DFT results

Calculations on wurtzite InN (space group P63mc) with rSCAN yield a unit-cell volume (Z = 2) of 62.33 Å³ and a volume per atom of 15.58 Å³.